First-principles data

MgPt<sub>2</sub>Au (I4/mmm) was studied in r²SCAN, where its number of electrons in occupied 5d states per Pt atom equals 9.2, its centre of gravity of the occupied Pt 5d states with respect to the Fermi energy equals -2.71 eV, its number of electrons in occupied 5d states per Au atom equals 9.7 and its centre of gravity of the occupied Au 5d states with respect to the Fermi energy equals -4.50 eV. Within r2SCAN+U, fresnoite-type K<sub>2</sub>V<sub>3</sub>O<sub>8</sub> is found to have a total magnetic moment per atom of 0.08 μB per atom.